First-principles data

At the r2SCAN with HSE06 band edges level, a substitutional oxygen impurity at the nitrogen site in Mg2TaN3 (C2/m) (site 8j at 0.25 0.17 0.27, in the growth that favours it most) (remark: further charges may be stable) shows a defect formation energy at the valence band maximum (q = +1) of -1.55 eV.
At the r2SCAN+rVV10 with HSE06 band edges level, a substitutional lithium impurity at the zinc site in K4ZnAs2 (R-3m) (remark: further charges may be stable) shows a number of unpaired electrons in the 0 charge state of 1 and a number of unpaired electrons in the -1 charge state of 0.00.
According to r2SCAN+U, FeU3(PO4)6 (R3) has an energy above hull (E_hull) of 0.0 meV atom⁻¹ and a density of 4.07 g cm⁻³.
At the r²SCAN level, Y2IrSi (Amm2) (-2% uniaxial strain along [001]) shows an electronic DOS in a window of about ±0.2 eV centered on the Fermi energy of 0.642 states/eV per atom, a ⟨vF⟩ of 3.486 10⁵ m/s, an E(ε) − E(0) of 1.997 meV atom⁻¹ and a longitudinal stress in uniaxial tension (+) or compression (−) of -1.260 GPa.
At the r²SCAN level, TiVSn2O8 (Immm) (remark: doubtful: the cell and its end members may not have kept one structure) shows a mixing energy relative to VSnO4 and TiSnO4 in the Cmmm structure of 6.297 meV atom⁻¹.
At the vdW-DF-cx level, PtN2O2 (R-3m) (+2.4% uniaxial strain along [1-100]) shows an E(ε) − E(0) of 3.579 meV atom⁻¹ and a longitudinal stress in uniaxial tension (+) or compression (−) of 4.151 GPa.
At the r²SCAN level, Y2Ir (Pnma) shows a shear modulus G of 17.3 GPa, a Young's modulus E of 48.2 GPa, a Poisson ratio of 0.39, a density of 8.37 g cm⁻³, a bulk modulus of 74.4 GPa and a universal elastic anisotropy (AU) of 1.6.
According to r2SCAN+rVV10, La3PN5 (P3m1) has a volume per atom of 15.3 Å3/atom.
At the r2SCAN+U level, Ca2BiNiO6 (P2_1/m) shows a saturation magnetisation μ_0M_s of 0.095 T and a P(EF) of 100 %.
At the GGA-PBEsol level, CoPd5Si3(102) surface (Amm2) (no spin) shows a surface formation energy of 1.65 J/m^2.
According to r2SCAN with HSE06 band edges, antisite beryllium on the boron sublattice in Na2BeB2O5 (C2/c) (remark: further charges may be stable) has a zero-phonon line energy E_ZPL for capture of an electron by the defect with charge 0 of 3.89 eV, a Franck–Condon relaxation energy on electron trapping by the 0 charge state of 1.66 eV, an average vibrational quantum for electron capture by a centre of charge 0 of 86 meV, a Huang–Rhys factor (lower bound) for electron capture in the 0 charge state of 19.4, a classical energy barrier to non-radiative electron capture by the defect in charge state 0 of 0.75 eV and a photoluminescence peak energy for radiative recombination of a conduction-band electron with the defect in charge state 0 of 2.23 eV.
According to HSE03, ScCo2Al (Fm-3m) (remark: doubtful: the run may have ended in a false, metastable or unconverged electronic or spin state) has a lowest optical phonon frequency at Γ (imaginary shown as negative) of 248.6 1/cm.
At the r2SCAN+rVV10 level, CsLiSrBr4 (P2_1/m) shows an avg. Bader vol. (Cs) of 39.8 Å^3, an avg. Bader vol. (Li) of 3.5 Å^3, an avg. Bader vol. (Sr) of 19.9 Å^3 and an avg. Bader vol. (Br) of 41.9 Å^3.
At the r2SCAN+U level, tapiolite FeTa2O6 shows a mean linear thermal expansivity at 100 K of 2.1 ppm/K, a mean linear thermal expansivity at 200 K of 3.9 ppm/K, a mean linear thermal expansivity at 300 K of 5.0 ppm/K, a mean linear thermal expansivity at 400 K of 5.6 ppm/K, a mean linear thermal expansivity at 500 K of 6.0 ppm/K and a mean linear thermal expansivity at 700 K of 6.3 ppm/K.
According to r2SCAN+rVV10 shifted to the HSE06 gap, CsLiPuCl6 (P-31c) has an E_onset (direct absorption, α = 1/μm) of 2.98 eV, a computed blueshift of the absorption onset from the bandgap of 0.09 eV, an E_onset (direct absorption, α = 10/μm) of 4.12 eV, a linear absorption coefficient (direct transitions, 589 nm) of 0.00 per μm and an ideal solar conversion efficiency of a 0.5 micron thick PV cell without phonon-assisted absorption of 2.7 %.
At the DD-r2SCANH level, monoclinic RbCN (at 0.5 GPa) shows a computed band gap of 9.86 eV.
According to r2SCAN+rVV10, Y3ZnC3 (Pmma) has a Fermi-level density of states of 0.27 per eV per atom.
According to HSE, CsPbTmBr6 (P312) (remark: 4f levels left out) has a computed band gap of 4.93 eV.
According to r²SCAN, Ba2RhPt3Ga4 (P-4m2) has a minimum platinum–gallium bond distance d_min of 2.54 Å, a minimum rhodium–gallium bond distance d_min of 2.54 Å and a minimum barium–gallium bond distance d_min of 3.40 Å.
According to TASK, WRuIr2 (I-4m2) (on the lattice of WRuNi2) has an electronic DOS in a window of about ±0.2 eV centered on the Fermi energy of 0.555 states/eV per atom and a ⟨vF⟩ of 6.168 10⁵ m/s.
According to r2SCAN+U, Y3CrO6 (R-3) has a conduction-band density-of-states effective mass of 5.5 m₀, an electron effective density of states (Nc) at 300 K of 3.2e+20 cm^-3, an energy offset of the next same-spin conduction band of 0.00 eV, a separation between Ec↑ and Ec↓ of 0.55 eV, an effective mass of a hole (m*h) of 6.6 m₀ and a density of states effective mass of holes of 7.7 m₀.
According to r²SCAN, Nb2Si2O8(SO4) (Cc) (remark: signs depend on the cell's orientation) has an ionic Pockels tensor component r11^ion of 1.64 pm/V, an ionic Pockels tensor component r23^ion of 1.49 pm/V, an ionic Pockels tensor component r42^ion of 1.17 pm/V, an ionic Pockels tensor component r33^ion of 0.92 pm/V, an ionic Pockels tensor component r13^ion of -0.84 pm/V and an ionic Pockels tensor component r31^ion of 0.94 pm/V.
According to r²SCAN, AgTe2O6 (P-31m) has a colour parameter L* of 39, an a* (CIELAB colour) of 6, a CIE b* of -12 and a chroma C* of 14.
At the r²SCAN level, RaLaFeO4 (I4mm) shows a site-averaged Fe spin moment (incl. induced contributions) of 4.74 μ_B.
At the GGA-PBEsol level, InGaSTe2 (Cc) (-1.5% biaxial strain in the (001) plane, other dimensions held) shows a computed band gap of 1.08 eV.
According to GGA-PBEsol, a neutral vacancy on the scandium sublattice (7-fold site) in Sc4IrNi2 (R-3m) (28-atom cell) has an electronic DOS in a window of about ±0.4 eV centered on the Fermi energy of 0.631 states/eV per atom.
According to r²SCAN, Li3PaPu3S8 (R-3m) has an ab-plane hole mass of 13 m₀ and a mh* (∥ c) of 41 m₀.
At the r2SCAN+rVV10 level, Rb3SbS3 (P2_13) shows a F_vib(50 K) of 22 meV atom⁻¹, a F_vib(100 K) of 15 meV atom⁻¹, a F_vib(200 K) of -14 meV atom⁻¹, a F_vib(298 K) of -53 meV atom⁻¹, a F_vib(600 K) of -218 meV atom⁻¹ and a F_vib(1000 K) of -497 meV atom⁻¹.
At the r2SCAN+rVV10 level, ScZr4Te8 (R-3m) shows a Te 5p orbital occupancy per atom of 4.4 and a normalized first moment of the occupied Te 5p projected density of states about EF of -3.38 eV.
According to SevenNet-0+D3(BJ) (machine-learned potential), Lu3ScS4F4 (I4mm) has a bulk modulus B of 115 GPa.
According to r2SCAN with HSE06 band edges, a vacancy on the fluorine sublattice in ZnPdF6 (R-3) (in the growth that favours it most) has a defect formation energy at the valence band maximum (q = 0) of 1.21 eV.
According to r²SCAN, ScHf3Fe4 (R-3m) has a Fermi-level density of states of 0.25 per eV per atom.